Calculated properties

Crystal & Symmetry & Theory & Remark & Result \\
\hline
Hf$_{2}$B & P6$_{3}$/mmc & r²SCAN & - & total spin moment 0.00 μB per formula unit \\
Ni3Cu & Imm2 & r²SCAN & - & magnetic moment per formula unit 1.78 μB \\
Sr$_{2}$GeVO$_{6}$ & P$\bar{3}$m1 & BLYP & another spin order may be lower & net magnetic moment 1.0 μB per formula unit \\
BiNi2Te2 & P63/mmc & optB86b-vdW & - & net magnetic moment 0.00 μB per formula unit \\
Cs$_{2}$RuH$_{5}$ & Cm & r²SCAN & - & net moment per formula unit 0.00 μB \\
Hf2CoAs & P21/m & r²SCAN & - & net magnetic moment 0.00 μB per formula unit \\
Na$_{3}$PS$_{4}$ (sodium tetrathiophosphate) & I$\bar{4}$3m & r²SCAN & - & magnetic moment 0.00 μB per formula unit \\
Fe2GaVO6 & R3 & r²SCAN+U & - & magnetic moment 2.0 μB per formula unit \\
U$_{3}$Ru$_{2}$NiAl$_{3}$ & P$\bar{6}$2m & r²SCAN & other calculations of this phase find no net moment & net moment per formula unit 6.29 μB \\
Ti$_{2}$RuNi$_{2}$Pt$_{5}$ & P4/mmm & PBEsol & another spin order may be lower & total magnetic moment 0.67 μB per formula unit \\
CeTeCl & P4/nmm & PBEsol+D3(BJ) & other calculations of this phase find no net moment & net moment per formula unit 0.98 μB \\
Ba$_{3}$ScBi$_{3}$ & Cmce & r²SCAN+rVV10 & - & magnetic moment per formula unit 0.00 μB \\
TaV$_{3}$Ru$_{4}$ & R$\bar{3}$m & r²SCAN & - & total magnetic moment 3.18 μB per formula unit \\
CsLiZn3Se4 & R3m & r²SCAN & - & net magnetic moment 0.00 μB/formula unit \\
Fe$_{3}$Co$_{5}$Pt & Imm2 & HSE06 & another spin order may be lower & net moment 18.98 μB per formula unit \\
CsYZnSe3 & Cmcm & r²SCAN & - & magnetic moment 0.00 μB per formula unit \\